Simulation summary

GaAl7N2As6 [Pm]; GFN1-xTB (tight binding); volume of the conventional unit cell 308.7 Å³; number of formula units Z 1; volume per atom 19.29 Å³
ZrPd4Te5Se5 [P3m1]; r2SCAN+rVV10; volume of the conventional unit cell (Z = 1) 351.1 Å³